Simulation summary

* Ti2Ta2N3 in I4/mmm: PET-OMat-S (machine-learned potential) elastic stiffness coefficient c44 140.1 GPa, Poisson's ratio (Hill) 0.261, polycrystalline P-wave velocity 6.835 km/s, transverse wave speed c_T in a polycrystalline solid 3.890 km/s, Debye temperature from elastic constants 572.5 K
* CdAl2 in Fm-3m, No. 225: HSE12+SOC elastic stiffness coefficient c44 20.85 GPa, Poisson's ratio (Hill) 0.433
* CrFe5Ni in R3m, No. 160: MEAM (force field) elastic stiffness coefficient c44 38.13 GPa, Poisson's ratio (Hill) 0.379, polycrystalline P-wave velocity 5.545 km/s, transverse wave speed c_T in a polycrystalline solid 2.451 km/s, Debye temperature from elastic constants 362.6 K
* CoAl2Si in P6_3/mmc, No. 194: SevenNet-l3i5 (machine-learned potential) (remark: doubtful: the cell is unstable against strain in DFT) elastic stiffness coefficient c44 41.16 GPa, Poisson's ratio (Hill) 0.330, polycrystalline P-wave velocity 6.995 km/s, transverse wave speed c_T in a polycrystalline solid 3.527 km/s, Debye temperature from elastic constants 496.4 K
* Sn5BiSb4 in I4/mmm, No. 139: PET-OMat-S (machine-learned potential) elastic stiffness coefficient c44 9.44 GPa, Poisson's ratio (Hill) 0.319, polycrystalline P-wave velocity 3.314 km/s, transverse wave speed c_T in a polycrystalline solid 1.710 km/s, Debye temperature from elastic constants 183.3 K
* BGa3P3Sb in P3m1, No. 156: PET-MAD-S 1.6 (machine-learned potential) elastic stiffness coefficient c44 40.20 GPa, Poisson's ratio (Hill) 0.267, estimated Vickers hardness (empirical correlation) 6.612 GPa, polycrystalline P-wave velocity 5.499 km/s, transverse wave speed c_T in a polycrystalline solid 3.101 km/s, Debye temperature from elastic constants 379.5 K
* chalcopyrite AgGaS2 in I-42d: GGA-PBEsol elastic stiffness coefficient c44 27.03 GPa, Poisson's ratio (Hill) 0.362, polycrystalline P-wave velocity 4.607 km/s, transverse wave speed c_T in a polycrystalline solid 2.139 km/s, Debye temperature from elastic constants 260.3 K [measured: C44 = 24.1 GPa (chalcopyrite, Brillouin scattering), Poisson's ratio = 0.37, Debye temperature = 255 K (T → 0 K)]
* ScPt2Ga7 in I4/mmm, No. 139: SevenNet-0 (machine-learned potential) elastic stiffness coefficient c44 12.74 GPa, Poisson's ratio (Hill) 0.424, polycrystalline P-wave velocity 3.523 km/s, transverse wave speed c_T in a polycrystalline solid 1.282 km/s, Debye temperature from elastic constants 165.8 K
* LiAgAl2Se4 in I-4: PET-MAD-S 1.6 (machine-learned potential) elastic stiffness coefficient c44 27.60 GPa, Poisson's ratio (Hill) 0.312, polycrystalline P-wave velocity 4.131 km/s, transverse wave speed c_T in a polycrystalline solid 2.158 km/s, Debye temperature from elastic constants 249.4 K
* Al2PAs in R-3m, No. 166: GFN1-xTB (tight binding) elastic stiffness coefficient c44 19.04 GPa, Poisson's ratio (Hill) 0.311, estimated Vickers hardness (empirical correlation) 3.468 GPa, polycrystalline P-wave velocity 5.388 km/s, transverse wave speed c_T in a polycrystalline solid 2.821 km/s, Debye temperature from elastic constants 330.4 K
* PbCdSnS3 in P3m1, No. 156: PET-OMAD-S (machine-learned potential) elastic stiffness coefficient c44 33.47 GPa, Poisson's ratio (Hill) 0.319, polycrystalline P-wave velocity 3.872 km/s, transverse wave speed c_T in a polycrystalline solid 1.996 km/s, Debye temperature from elastic constants 234.4 K